DFT results

With r2SCAN meta-GGA, we obtain for HT-TiPtGe (No. 62) a cell volume (Z = 4) of 186.8 Å³.
With r2SCAN meta-GGA, we obtain for SrZrO3 (C2221) a volume of the conventional unit cell of 596.0 Å³, a number of formula units Z of 8 and a volume per atom of 14.90 Å³.
Calculations on hafnium zirconium titanium oxide (HfZr₂TiO₈) (No. 44) with DFT (PBEsol) yield a unit-cell volume of 289.1 Å³ and a number of formula units Z of 2.
Calculations on the Co-Ir-Ni compound CoIr₃Ni (No. 8) with PET-OMat-S (machine-learned potential) yield a unit-cell volume of 131.1 Å³ and a number of atoms in the cell of 10.
With vdW-DF, we obtain for copper indium sulfide (CuIn₂S₄) (No. 186) a unit-cell volume of 343.7 Å³ and a number of formula units Z of 2.
Calculations on ordered Zr₀.₇₅Hf₀.₂₅O₂ (No. 25) with MACE-MPA-0 (machine-learned potential) yield a unit cell volume of 139.8 Å³ and a number of atoms in the cell of 12.
Calculations on In2Hf3N4 (P-3m1) with r2SCAN meta-GGA yield a volume of the conventional unit cell (Z = 1) of 135.6 Å³ and a volume per atom of 15.07 Å³.
Calculations on Ge1 Na2 Pb1 Te4 (No. 121) with DFT (PBEsol) yield a conventional cell volume of 475.4 Å³ and a number of formula units Z of 2.
Calculations on uranium iridium germanide (UIr₂Ge₂) (No. 129) with r2SCAN meta-GGA yield a volume of the unit cell of 179.4 Å³, a number of atoms in the cell of 10 and a volume per atom of 17.94 Å³.
Calculations on stannite-type Cu₂HgGeTe₄ with r2SCAN+rVV10 yield a volume of the conventional unit cell of 451.7 Å³ and a number of atoms in the cell of 16.
Calculations on yttrium copper gold silicide (YCuAuSi₂) (No. 119) with r2SCAN meta-GGA yield a conventional cell volume of 169.6 Å³ and a number of formula units Z of 2.
With PET-MAD-S 1.6 (machine-learned potential), we obtain for the V-Rh compound V₄Rh (No. 12) a unit cell volume of 132.7 Å³, a number of atoms in the cell of 10 and a volume per atom of 13.27 Å³.
Calculations on the Ni-Au-Bi compound Ni₂AuBi (No. 225) with DFT (PBEsol) yield a volume of the conventional unit cell of 247.4 Å³ and a number of formula units Z of 4.
Calculations on the La-In compound La₅In (No. 123) with r2SCAN meta-GGA yield a unit-cell volume of 211.4 Å³, a number of formula units Z of 1 and a volume per atom of 35.24 Å³.
With r2SCAN meta-GGA, we obtain for BaPaF7 (P21/m) a unit cell volume of 281.7 Å³ and a number of formula units Z of 2.
With vdW-DF3-opt2, we obtain for SiP (R3m) a conventional cell volume (hexagonal axes) of 243.5 Å³ and a number of formula units Z of 6.
With r2SCAN+rVV10, we obtain for Ga3Al2InN6 (P31m) a unit-cell volume (Z = 1) of 138.7 Å³ and a volume per atom of 11.56 Å³.
Calculations on PtPd3Ge4 (Pm) with DFT (PBEsol) yield a unit cell volume (8 atoms) of 127.5 Å³ and a volume per atom of 15.94 Å³.
With r2SCAN+rVV10, we obtain for C₁₃H₁₃OP (No. 7) a cell volume V (56 atoms) of 524.2 Å³ and a volume per atom of 9.360 Å³.
With r2SCAN meta-GGA, we obtain for Sr3Ni4Cu2P6 (Immm) a volume of the unit cell of 497.4 Å³ and a number of formula units Z of 2.
Calculations on MnAlGe (Fdd2) with r2SCAN meta-GGA yield a volume of the unit cell of 334.1 Å³, a number of formula units Z of 8 and a volume per atom of 13.92 Å³.
With r2SCAN+D4, we obtain for B1 Te1 (No. 164) a cell volume V (4 atoms) of 85.06 Å³ and a volume per atom of 21.26 Å³.
With PET-OMat-S (machine-learned potential), we obtain for kotulskite (palladium monotelluride) (No. 194) a unit cell volume (4 atoms) of 88.17 Å³.
With MACE-MPA-0 (machine-learned potential), we obtain for europium zinc phosphide (EuZn₂P₂) (No. 164) a unit cell volume of 99.16 Å³ and a number of formula units Z of 1.